Simulation summary

With r²SCAN shifted to the HSE06 gap, we obtain for K6U5V2O23 (P2_1/c, #14) a refractive index n in the crystallographic c direction at λ = 589 nm of 1.89, an index of refraction for 589 nm light polarized perpendicular to the bc-plane of 1.95 and a b-axis refractive index at 589 nm of 1.97.
Calculations on C8H6O4 (P2_1/c, #14) with r²SCAN+rVV10 shifted to the HSE06 gap yield a n (λ = 589 nm, E at 47° to a) of 1.76, a b-axis refractive index at 589 nm of 1.84 and a refractive index (589 nm, 16° from c) of 1.85.
With r²SCAN shifted to the HSE06 gap, we obtain for SrCa2(PO4)2 (R-3m, #166) an ordinary refractive index at 589 nm of 1.72 and a refractive index n in the crystallographic c direction at λ = 589 nm of 1.73.
Calculations on K2TlInBr6 (R3) with r²SCAN+rVV10 shifted to the HSE06 gap yield an ordinary refractive index at 589 nm of 1.97 and a refractive index n in the crystallographic c direction at λ = 589 nm of 1.94.
Calculations on TlTcH2Cl8 (C2/m) with r²SCAN+rVV10 shifted to the HSE06 gap yield a refractive index n in the crystallographic c direction at λ = 589 nm of 2.39, a b-axis refractive index at 589 nm of 2.17 and an index of refraction for 589 nm light polarized perpendicular to the bc-plane of 2.25.
Calculations on Ca3Cu3(AsO4)4 (C2, #5) with r²SCAN shifted to the HSE06 gap yield a refractive index (589 nm, 12° from c) of 1.73, a b-axis refractive index at 589 nm of 1.77 and a n (λ = 589 nm, E at 15° to a) of 1.82.
With r²SCAN shifted to the HSE06 gap, we obtain for Sc2SeO6 (P321, #150) an ordinary refractive index at 589 nm of 2.02 and a refractive index n in the crystallographic c direction at λ = 589 nm of 1.99.
Calculations on H4N2SO2 (Fdd2, #43) with r²SCAN+rVV10 shifted to the HSE06 gap yield an index of refraction along a at a wavelength of 589 nm of 1.65, a b-axis refractive index at 589 nm of 1.63 and a refractive index n in the crystallographic c direction at λ = 589 nm of 1.57.
With r²SCAN+rVV10 shifted to the HSE06 gap, we obtain for KAg2BiCl6 (R3, #146) an ordinary refractive index at 589 nm of 1.99 and a refractive index n in the crystallographic c direction at λ = 589 nm of 1.96.
Calculations on RbNa2Cu3As2 (R-3m, #166) with r²SCAN shifted to the HSE06 gap yield an ordinary refractive index at 589 nm of 4.77 and a refractive index n in the crystallographic c direction at λ = 589 nm of 3.24.
Calculations on FeCr2SeS3 (Imm2, #44) with r²SCAN shifted to the HSE06 gap yield an index of refraction along a at a wavelength of 589 nm of 3.18, a b-axis refractive index at 589 nm of 3.39 and a refractive index n in the crystallographic c direction at λ = 589 nm of 3.42.
Calculations on Na2Sb5O3(SCN)2F9 (P-1, #2) with r²SCAN+rVV10 shifted to the HSE06 gap yield a refractive index (589 nm, 27° from c) of 1.84, a n (λ = 589 nm, E at 47° to a) of 2.03 and an index of refraction at 589 nm along a principal axis tilted 37° from b of 2.11.
Calculations on C5H8BrCuF2NO2 (P2_1/m, #11) with r²SCAN+rVV10 shifted to the HSE06 gap yield a b-axis refractive index at 589 nm of 1.51, a refractive index (589 nm, 16° from c) of 1.72 and a n (λ = 589 nm, E at 31° to a) of 1.82.
With r²SCAN shifted to the HSE06 gap, we obtain for KGaH3BP2O10 (C2/c, #15) a refractive index (589 nm, 50° from c) of 1.58, a b-axis refractive index at 589 nm of 1.60 and a n (λ = 589 nm, E at 24° to a) of 1.63.
With r²SCAN shifted to the HSE06 gap, we obtain for YNiIO6 (P312) an ordinary refractive index at 589 nm of 1.97 and a refractive index n in the crystallographic c direction at λ = 589 nm of 1.90.
With r²SCAN shifted to the HSE06 gap, we obtain for SrYNpO6 (P-31c) an ordinary refractive index at 589 nm of 2.10 and a refractive index n in the crystallographic c direction at λ = 589 nm of 1.94.
With r²SCAN shifted to the HSE06 gap, we obtain for Be4MnSe5 (I-4, #82) an ordinary refractive index at 589 nm of 2.40 and a refractive index n in the crystallographic c direction at λ = 589 nm of 2.41.
Calculations on TlYOSe (P4/nmm, #129) with r²SCAN+rVV10 shifted to the HSE06 gap yield an ordinary refractive index at 589 nm of 3.76 and a refractive index n in the crystallographic c direction at λ = 589 nm of 3.25.
With r²SCAN+rVV10 shifted to the HSE06 gap, we obtain for C7H12AlBCl6N2 (P2_1, #4) a b-axis refractive index at 589 nm of 1.68, a refractive index (589 nm, 31° from c) of 1.74 and a n (λ = 589 nm, E at 36° to a) of 1.78.
With r²SCAN+U shifted to the HSE06 gap, we obtain for TlHg2MoF6 (Immm) an index of refraction along a at a wavelength of 589 nm of 2.04, a b-axis refractive index at 589 nm of 1.94 and a refractive index n in the crystallographic c direction at λ = 589 nm of 1.95.
With r²SCAN+rVV10 shifted to the HSE06 gap, we obtain for SrSnTe2 (P4/mmm) an ordinary refractive index at 589 nm of 4.09 and a refractive index n in the crystallographic c direction at λ = 589 nm of 3.07.
Calculations on C15H16F3NO4 (P-1, #2) with r²SCAN+rVV10 shifted to the HSE06 gap yield a n (λ = 589 nm, E at 28° to a) of 1.50, a refractive index (589 nm, 14° from c) of 1.74 and an index of refraction at 589 nm along a principal axis tilted 37° from b of 2.04.
With r²SCAN shifted to the HSE06 gap+SOC, we obtain for Cs4BeBi2 (R-3m, #166) an ordinary refractive index at 589 nm of 2.66 and a refractive index n in the crystallographic c direction at λ = 589 nm of 3.47.